Computed values

With r2SCAN with HSE06 band edges, we obtain for a Sr-site vacancy in scheelite-type SrMoO$_{4}$ (I4$_{1}$/a, No. 88) (in the growth that favours it most) (remark: further charges may be stable) a formation energy E$_{f}$ of the defect with charge +2 for a Fermi level at the top of the valence band of 2.81 eV, a formation energy E$_{f}$ of the defect with charge +1 for a Fermi level at the top of the valence band of 3.38 eV, a formation energy E$_{f}$ of the defect with charge 0 for a Fermi level at the top of the valence band of 4.37 eV, a formation energy E$_{f}$ of the defect with charge -1 for a Fermi level at the top of the valence band of 5.54 eV and a formation energy E$_{f}$ of the defect with charge -2 for a Fermi level at the top of the valence band of 7.02 eV. Calculations on F on the S site in Cu$_{2}$CdGeSe$_{2}$S$_{2}$ (Fmm2, No. 42) (in the growth that favours it most) with r2SCAN with HSE06 band edges yield a formation energy E$_{f}$ of the defect with charge +1 for a Fermi level at the top of the valence band of 0.54 eV and a formation energy E$_{f}$ of the defect with charge -1 for a Fermi level at the top of the valence band of 2.47 eV. Calculations on a H-site vacancy in C$_{11}$H$_{13}$ClN$_{2}$O$_{2}$ (P2$_{1}$, No. 4) (site 2a at 0.18 0.02 0.57, in equilibrium with the phases into which the crystal would decompose) with r2SCAN+rVV10 with HSE06 band edges yield a formation energy E$_{f}$ of the defect with charge 0 for a Fermi level at the top of the valence band of 1.74 eV and a formation energy E$_{f}$ of the defect with charge -1 for a Fermi level at the top of the valence band of 3.42 eV. Calculations on O on the As site in K$_{3}$Al$_{2}$As$_{3}$ (P2$_{1}$/m, No. 11) (site 2e at 0.67 0.25 0.26, in the growth that favours it most) with r2SCAN+rVV10 with HSE06 band edges (remark: further charges may be stable) yield a formation energy E$_{f}$ of the defect with charge +1 for a Fermi level at the top of the valence band of -0.12 eV and a formation energy E$_{f}$ of the defect with charge -1 for a Fermi level at the top of the valence band of 3.14 eV. With r2SCAN with HSE06 band edges, we obtain for Sr on Cu's site in SrCuSeF (P4/nmm) (in the growth that favours it most) a formation energy E$_{f}$ of the defect with charge +1 for a Fermi level at the top of the valence band of 2.75 eV. With r2SCAN with HSE06 band edges, we obtain for N on the O site in orthorhombic perovskite PrInO$_{3}$ (site 8d at 0.2 0.56 0.69, in the growth that favours it most) (remark: further charges may be stable) a formation energy E$_{f}$ of the defect with charge +3 for a Fermi level at the top of the valence band of -0.64 eV, a formation energy E$_{f}$ of the defect with charge +1 for a Fermi level at the top of the valence band of 1.69 eV, a formation energy E$_{f}$ of the defect with charge 0 for a Fermi level at the top of the valence band of 2.93 eV and a formation energy E$_{f}$ of the defect with charge -1 for a Fermi level at the top of the valence band of 4.88 eV. Calculations on Ag vacancy in AgScSe2 (P-3m1) (in the growth that favours it most) with r2SCAN with HSE06 band edges yield a formation energy E$_{f}$ of the defect with charge 0 for a Fermi level at the top of the valence band of 0.37 eV and a formation energy E$_{f}$ of the defect with charge -1 for a Fermi level at the top of the valence band of 0.38 eV. Calculations on the Pb self-interstitial in tetrabasic lead sulfate (Pb$_{5}$O$_{4}$(SO$_{4}$)) (in the growth that favours it most) with r2SCAN with HSE06 band edges (remark: further charges may be stable) yield a formation energy E$_{f}$ of the defect with charge +2 for a Fermi level at the top of the valence band of -1.73 eV and a formation energy E$_{f}$ of the defect with charge 0 for a Fermi level at the top of the valence band of 3.08 eV. With r2SCAN with HSE06 band edges, we obtain for an O-site vacancy in Zn$_{4}$P$_{6}$ON$_{12}$ (I-43m, No. 217) (in equilibrium with the phases into which the crystal would decompose) (remark: further charges may be stable) a formation energy E$_{f}$ of the defect with charge +2 for a Fermi level at the top of the valence band of -1.78 eV, a formation energy E$_{f}$ of the defect with charge +1 for a Fermi level at the top of the valence band of 0.16 eV and a formation energy E$_{f}$ of the defect with charge 0 for a Fermi level at the top of the valence band of 1.67 eV. Calculations on Br on the Te site in BaTe$_{2}$ (I4/mcm, No. 140) (in the growth that favours it most) with r2SCAN+rVV10 with HSE06 band edges yield a formation energy E$_{f}$ of the defect with charge +1 for a Fermi level at the top of the valence band of 1.24 eV, a formation energy E$_{f}$ of the defect with charge 0 for a Fermi level at the top of the valence band of 1.25 eV and a formation energy E$_{f}$ of the defect with charge -1 for a Fermi level at the top of the valence band of 1.52 eV. With r2SCAN+rVV10 with HSE06 band edges, we obtain for Cl on the S site in SrAu$_{2}$S$_{2}$ (I4$_{1}$/amd, No. 141) (in the growth that favours it most) a formation energy E$_{f}$ of the defect with charge +1 for a Fermi level at the top of the valence band of 1.08 eV and a formation energy E$_{f}$ of the defect with charge -1 for a Fermi level at the top of the valence band of 3.44 eV. Calculations on Cl on the S site in AgScS$_{2}$ (P-3m1, No. 164) (in the growth that favours it most) with r2SCAN with HSE06 band edges (remark: further charges may be stable) yield a formation energy E$_{f}$ of the defect with charge +1 for a Fermi level at the top of the valence band of -0.26 eV and a formation energy E$_{f}$ of the defect with charge 0 for a Fermi level at the top of the valence band of 1.67 eV. Calculations on a Pr-site vacancy in PrOBr (P4/nmm, No. 129) (in the growth that favours it most) with r2SCAN+rVV10 with HSE06 band edges yield a formation energy E$_{f}$ of the defect with charge -3 for a Fermi level at the top of the valence band of 10.14 eV. With r2SCAN with HSE06 band edges, we obtain for Ba on the K site in KAgO (I4/mmm, No. 139) (in the growth that favours it most) (remark: further charges may be stable) a formation energy E$_{f}$ of the defect with charge 0 for a Fermi level at the top of the valence band of 2.10 eV. Calculations on the O self-interstitial in PdSeO$_{4}$ (C2/c, No. 15) (in equilibrium with the phases into which the crystal would decompose) with r2SCAN with HSE06 band edges yield a formation energy E$_{f}$ of the defect with charge -1 for a Fermi level at the top of the valence band of 3.35 eV and a formation energy E$_{f}$ of the defect with charge -2 for a Fermi level at the top of the valence band of 6.49 eV. Calculations on a Sc-site vacancy in YSc$_{2}$N$_{3}$ (P-3m1, No. 164) (in the growth that favours it most) with r2SCAN with HSE06 band edges (remark: further charges may be stable) yield a formation energy E$_{f}$ of the defect with charge +3 for a Fermi level at the top of the valence band of 6.24 eV, a formation energy E$_{f}$ of the defect with charge +2 for a Fermi level at the top of the valence band of 6.58 eV, a formation energy E$_{f}$ of the defect with charge +1 for a Fermi level at the top of the valence band of 7.26 eV and a formation energy E$_{f}$ of the defect with charge -3 for a Fermi level at the top of the valence band of 7.67 eV. Calculations on O on F's site in Ag2Zn3F8 (C2/m) (site 4i at 0.1 0 0.67, in the growth that favours it most) with r2SCAN with HSE06 band edges (remark: further charges may be stable) yield a formation energy E$_{f}$ of the defect with charge 0 for a Fermi level at the top of the valence band of 1.35 eV and a formation energy E$_{f}$ of the defect with charge -1 for a Fermi level at the top of the valence band of 3.38 eV. Calculations on Al on the Zn site in 8H-ZnS (site 2b at 1/3 2/3 0.38, in the growth that favours it most) with r2SCAN with HSE06 band edges yield a formation energy E$_{f}$ of the defect with charge +1 for a Fermi level at the top of the valence band of -2.02 eV, a formation energy E$_{f}$ of the defect with charge 0 for a Fermi level at the top of the valence band of 1.33 eV and a formation energy E$_{f}$ of the defect with charge -1 for a Fermi level at the top of the valence band of 5.17 eV. With r2SCAN+rVV10 with HSE06 band edges, we obtain for Zr on La's site in SrLaSbTe (R3m) (in the growth that favours it most) a formation energy E$_{f}$ of the defect with charge +1 for a Fermi level at the top of the valence band of 0.17 eV and a formation energy E$_{f}$ of the defect with charge 0 for a Fermi level at the top of the valence band of 1.07 eV. With r2SCAN with HSE06 band edges, we obtain for Si vacancy in chalcopyrite CdSiAs2 (I-42d) (in the growth that favours it most) (remark: further charges may be stable) a formation energy E$_{f}$ of the defect with charge -3 for a Fermi level at the top of the valence band of 5.04 eV and a formation energy E$_{f}$ of the defect with charge -4 for a Fermi level at the top of the valence band of 6.37 eV. With r2SCAN with HSE06 band edges, we obtain for F on O's site in Ruddlesden-Popper Ba2SnO4 (I4/mmm) (site 4e at 0 0 0.16, in the growth that favours it most) a formation energy E$_{f}$ of the defect with charge +1 for a Fermi level at the top of the valence band of -2.28 eV and a formation energy E$_{f}$ of the defect with charge -1 for a Fermi level at the top of the valence band of 5.64 eV. With r2SCAN+rVV10 with HSE06 band edges, we obtain for a H-site vacancy in C$_{8}$H$_{12}$Br$_{2}$O$_{4}$ (P2$_{1}$/c, No. 14) (site 4e at 0.31 0.06 0.48, in equilibrium with the phases into which the crystal would decompose) a formation energy E$_{f}$ of the defect with charge +1 for a Fermi level at the top of the valence band of 0.20 eV, a formation energy E$_{f}$ of the defect with charge 0 for a Fermi level at the top of the valence band of 1.53 eV and a formation energy E$_{f}$ of the defect with charge -1 for a Fermi level at the top of the valence band of 4.57 eV. Calculations on a S-on-In antisite in chalcopyrite AgInS$_{2}$ (I-42d, No. 122) (in the growth that favours it most) with r2SCAN with HSE06 band edges yield a formation energy E$_{f}$ of the defect with charge +2 for a Fermi level at the top of the valence band of 2.26 eV, a formation energy E$_{f}$ of the defect with charge +1 for a Fermi level at the top of the valence band of 1.78 eV, a formation energy E$_{f}$ of the defect with charge 0 for a Fermi level at the top of the valence band of 2.31 eV and a formation energy E$_{f}$ of the defect with charge -1 for a Fermi level at the top of the valence band of 3.21 eV. Calculations on C on the N site in Ca$_{3}$B$_{2}$N$_{4}$ (Pnnm, No. 58) (site 4g at 0.08 0.75 0, in the growth that favours it most) with r2SCAN with HSE06 band edges yield a formation energy E$_{f}$ of the defect with charge +1 for a Fermi level at the top of the valence band of 1.36 eV, a formation energy E$_{f}$ of the defect with charge 0 for a Fermi level at the top of the valence band of 1.99 eV and a formation energy E$_{f}$ of the defect with charge -1 for a Fermi level at the top of the valence band of 3.39 eV. With r2SCAN with HSE06 band edges, we obtain for Zn on the Cu site in cuprite Cu$_{2}$O (in the growth that favours it most) (remark: further charges may be stable) a formation energy E$_{f}$ of the defect with charge +1 for a Fermi level at the top of the valence band of 0.71 eV and a formation energy E$_{f}$ of the defect with charge 0 for a Fermi level at the top of the valence band of 2.00 eV. With r2SCAN+rVV10 with HSE06 band edges, we obtain for Se vacancy in Ag2HgGeSe3S (Cm) (site 2a at 0.68 0 0.22, in the growth that favours it most) (remark: further charges may be stable) a formation energy E$_{f}$ of the defect with charge +2 for a Fermi level at the top of the valence band of 0.67 eV, a formation energy E$_{f}$ of the defect with charge +1 for a Fermi level at the top of the valence band of 1.24 eV and a formation energy E$_{f}$ of the defect with charge 0 for a Fermi level at the top of the valence band of 1.27 eV. With r2SCAN with HSE06 band edges, we obtain for N on the O site in HgCd$_{2}$O$_{3}$ (R-3m, No. 166) (site 6c at 0 0 0.07, in equilibrium with the phases into which the crystal would decompose) a formation energy E$_{f}$ of the defect with charge 0 for a Fermi level at the top of the valence band of 4.26 eV and a formation energy E$_{f}$ of the defect with charge -1 for a Fermi level at the top of the valence band of 5.69 eV. With r2SCAN with HSE06 band edges, we obtain for Ga on the Ge site in BaGeF$_{6}$ (R-3m, No. 166) (in the growth that favours it most) (remark: further charges may be stable) a formation energy E$_{f}$ of the defect with charge 0 for a Fermi level at the top of the valence band of 0.75 eV and a formation energy E$_{f}$ of the defect with charge -1 for a Fermi level at the top of the valence band of 3.45 eV. Calculations on the O self-interstitial in Tm$_{6}$UO$_{12}$ (R-3, No. 148) (in the growth that favours it most) with r2SCAN with HSE06 band edges yield a formation energy E$_{f}$ of the defect with charge +1 for a Fermi level at the top of the valence band of 1.33 eV, a formation energy E$_{f}$ of the defect with charge 0 for a Fermi level at the top of the valence band of 2.28 eV and a formation energy E$_{f}$ of the defect with charge -2 for a Fermi level at the top of the valence band of 5.57 eV. With r2SCAN with HSE06 band edges, we obtain for La on Sr's site in Sr2ZnSi2O7 (P-421m) (in the growth that favours it most) (remark: further charges may be stable) a formation energy E$_{f}$ of the defect with charge +1 for a Fermi level at the top of the valence band of -3.34 eV. Calculations on Al on the Sn site in LiNbO3-type MgSnO$_{3}$ (in the growth that favours it most) with r2SCAN with HSE06 band edges yield a formation energy E$_{f}$ of the defect with charge +3 for a Fermi level at the top of the valence band of 0.60 eV. Calculations on O on the P site in CdGeAsP (I2$_{1}$2$_{1}$2$_{1}$, No. 24) (in the growth that favours it most) with r2SCAN with HSE06 band edges yield a formation energy E$_{f}$ of the defect with charge +1 for a Fermi level at the top of the valence band of 1.38 eV and a formation energy E$_{f}$ of the defect with charge -1 for a Fermi level at the top of the valence band of 2.78 eV.